r2SCAN predicts that cubic SnMg₆O₈ in Fm-3m, No. 225 (-0.75% biaxial strain in the (001) plane) has a volume per atom of 10.2 Å³ per atom.
HSE06 predicts that monoclinic Np₂Cs₂O₇ in C2/m, No. 12 has a theoretical band gap of 3.16 eV.
r²SCAN+U predicts that monoclinic WMnCa₂O₆ in P2₁/c, No. 14 (at 600 K) has a κ_ph of 2.2 W/m·K, a lattice thermal conductivity κ_l in the absence of isotopic disorder of 2.2 W/m·K, a lattice thermal conductivity at a grain size of 100 nm of 2.0 W/m·K, a phononic thermal diffusivity of 0.67 mm²/s, a constant-volume heat capacity of 3.22 MJ/(m³ K) and a heat-capacity-weighted phonon–phonon linewidth in per cent of frequency of 6.6.
r2SCAN predicts that SrPt6Ga4 in P-6m2 has a worst-axis ρ_0λ of 25.4 ×10⁻¹⁶ Ω m².
r2SCAN gives tetragonal W₂VB₂ in P4/mbm, No. 127 a V 3d PDOS at E_F (states/eV/V atom) of 1.01, a W 5d PDOS at E_F (states/eV/W atom) of 0.41 and a B 2p PDOS at E_F (states/eV/B atom) of 0.080.
r2SCAN predicts that Ti5ZnGa4 in P4/mmm has an electric field gradient (EFG) V_zz at zinc nuclei of -4.67 ×10²¹ V/m², an EFG asymmetry parameter η at the Zn site of 0.00, an unsigned quadrupole coupling constant (QCC) of Zn of 13.8 MHz and a Zn NQR frequency ν_NQR (highest line) of 4.14 MHz.
r²SCAN+U predicts that the (010) surface of BaCo3O6 in C2/m (ending in CoO2 over BaCoO2, from the bulk band edges) has a surface electron affinity (EA) of 4.30 eV.
r2SCAN predicts that trigonal Al₂Ti₂HfN₂ in P-3m1, No. 164 has a K_0 of 159 GPa.